1. Sr3Cu4Zn4 [Immm, No. 71]: r2SCAN with the coupling to phonons Sommerfeld constant γ from r2SCAN 19.52 mJ/(mol K²)
2. SrCa3Si8 [P-3m1]: r2SCAN with the coupling to phonons Sommerfeld constant γ from r2SCAN 5.50 mJ/(mol K²)
3. Y5Se4S [R-3m]: r2SCAN with the coupling to phonons Sommerfeld constant γ from r2SCAN 22.10 mJ/(mol K²)
4. Nb3As2Te2 [P-3m1, No. 164]: r2SCAN with the coupling to phonons Sommerfeld constant γ from r2SCAN 15.05 mJ/(mol K²)